First-principles data

formula, symmetry, theory, mean longitudinal optical phonon energy [meV]
Ca5Bi3F, I4/mcm, r2SCAN+rVV10 and r2SCAN, 20
trigonal InSiTe3, P-31m, r2SCAN+rVV10 and r2SCAN, 17
YAgS2, P-421m, r²SCAN, 37
21H-silicon carbide, -, r²SCAN, 121
rhombohedral CaLa2SnO6, R-3, r²SCAN, 55
cubic boron nitride, F-43m, r²SCAN, 161
monoclinic BiCdSe2I, C2/m, r2SCAN+rVV10 and r2SCAN, 16
triclinic Te3SeO8, P-1, r2SCAN+rVV10 and r2SCAN, 57